Computed values

PbSiGe4 (space group Cc)
functional: r²SCAN
ΔE_f: 0.12 eV/atom

CdLu₂S₄ thiospinel
functional: r2SCAN+rVV10
ΔE_f: -1.92 eV/atom

Ba2IrAuGe (space group P4/nmm)
functional: r²SCAN
ΔE_f: -0.66 eV/atom

Al₅Ni₃IrRu (space group P1̄), P-1 order with 67% unlike pairs
functional: r²SCAN
ΔE_f: -0.59 eV/atom